First-principles data

| Compound | Space group | Method | Result |
|---|---|---|---|
| InPtNiTi | F-43m, #216 | r2SCAN meta-GGA | energy above the ground-state hull 103 meV atom⁻¹; crystal binding energy relative to isolated atoms 4.92 eV/atom; DOS at the Fermi level 0.82 per eV per atom; bare Sommerfeld coefficient 7.72 mJ/(mol K²); density 11.21 g/cc; spin-orbit-corrected formation energy per atom -0.559 eV/atom |
| NiMg4Y | Pmma, #51 | r2SCAN meta-GGA | energy above the ground-state hull 18 meV atom⁻¹; crystal binding energy relative to isolated atoms 2.73 eV/atom; DOS at the Fermi level 0.50 per eV per atom; bare Sommerfeld coefficient 7.08 mJ/(mol K²); density 3.16 g/cc |
| AgZr4N2 | Cmcm, #63 | r2SCAN meta-GGA | energy above the ground-state hull 32 meV atom⁻¹; crystal binding energy relative to isolated atoms 6.19 eV/atom; DOS at the Fermi level 0.35 per eV per atom; bare Sommerfeld coefficient 5.74 mJ/(mol K²); density 7.40 g/cc |
| Ru4NiV3 | I4/mmm, #139 | r2SCAN meta-GGA | energy above the ground-state hull 30 meV atom⁻¹; crystal binding energy relative to isolated atoms 5.74 eV/atom; DOS at the Fermi level 0.69 per eV per atom; bare Sommerfeld coefficient 13.04 mJ/(mol K²); density 9.79 g/cc |
| Cu2Ge | Pnma | r2SCAN meta-GGA | energy above the ground-state hull 117 meV atom⁻¹; crystal binding energy relative to isolated atoms 3.77 eV/atom; DOS at the Fermi level 0.29 per eV per atom; bare Sommerfeld coefficient 2.04 mJ/(mol K²); density 8.36 g/cc |
| AlNi2Sc3 | P4/mmm, #123 | r2SCAN meta-GGA | energy above the ground-state hull 36 meV atom⁻¹; crystal binding energy relative to isolated atoms 4.63 eV/atom; DOS at the Fermi level 0.61 per eV per atom; bare Sommerfeld coefficient 8.64 mJ/(mol K²); density 4.57 g/cc |
| In8Au2Rh3 | Cmmm, #65 | r2SCAN meta-GGA | energy above the ground-state hull 19 meV atom⁻¹; crystal binding energy relative to isolated atoms 3.65 eV/atom; DOS at the Fermi level 0.37 per eV per atom; bare Sommerfeld coefficient 11.3 mJ/(mol K²); density 10 g/cc; spin-orbit-corrected formation energy per atom -0.400 eV/atom |
| In2Sc5Te2 | Cmce, #64 | r2SCAN meta-GGA | energy above the ground-state hull 8 meV atom⁻¹; crystal binding energy relative to isolated atoms 4.15 eV/atom; DOS at the Fermi level 0.43 per eV per atom; bare Sommerfeld coefficient 9.18 mJ/(mol K²); density 5.44 g/cc; spin-orbit-corrected formation energy per atom -0.870 eV/atom |
| Bi2WSc6 | P-62m, #189 | r2SCAN meta-GGA | energy above the ground-state hull 16 meV atom⁻¹; crystal binding energy relative to isolated atoms 4.50 eV/atom; DOS at the Fermi level 0.34 per eV per atom; bare Sommerfeld coefficient 7.20 mJ/(mol K²); density 6.75 g/cc; spin-orbit-corrected formation energy per atom -0.400 eV/atom |
| Sc2La2O5 | Imma, #74 | r2SCAN meta-GGA | energy above the ground-state hull 88 meV atom⁻¹; crystal binding energy relative to isolated atoms 6.81 eV/atom; DOS at the Fermi level 0.04 per eV per atom; bare Sommerfeld coefficient 0.90 mJ/(mol K²); density 5.68 g/cc |
| Cr6CN3 | P1, #1 | r2SCAN meta-GGA | energy above the ground-state hull 172 meV atom⁻¹; crystal binding energy relative to isolated atoms 4.64 eV/atom; DOS at the Fermi level 0.24 per eV per atom; bare Sommerfeld coefficient 5.6 mJ/(mol K²); density 6.22 g/cc |
| TaZrB3 | Cmcm, #63 | r2SCAN meta-GGA | energy above the ground-state hull 29 meV atom⁻¹; crystal binding energy relative to isolated atoms 7.41 eV/atom; DOS at the Fermi level 0.14 per eV per atom; bare Sommerfeld coefficient 1.70 mJ/(mol K²); density 9.51 g/cc; spin-orbit-corrected formation energy per atom -0.964 eV/atom |